1. monoclinic ZrTaAg8 (space group C2/m): EAM (force field) volume of the unit cell 356.7 Å³, number of atoms in the cell 20
2. InGa2AlSb4 (space group C2): DFT (r2SCAN) volume of the unit cell 488.0 Å³, number of formula units Z 2